SCAN+rVV10 gives cubic HfGa12 in Fm-3m a volume per atom of 22 Å3/atom.

PBEsol predicts that MnAl2Ga in P63/mmc (spins 90° spiral) has a volume per atom of 15 Å3/atom.

r²SCAN gives hexagonal CaLaNi2Sb2 in P63/mmc a volume per atom of 23 Å3/atom.

r²SCAN gives cubic Cs2SrIrO6 in Fm-3m a volume per atom of 17 Å3/atom.

LDA predicts that trigonal Zr2O in P-3m1 has a volume per atom of 15 Å3/atom.

r²SCAN predicts that Ba2MgPd4In3 in P-4m2 has a volume per atom of 25 Å3/atom.

PBEsol gives Zr5N6 in C2/m a volume per atom of 13 Å3/atom.

HSEsol gives cubic Fr2AgGaF6 in Fm-3m a volume per atom of 17 Å3/atom.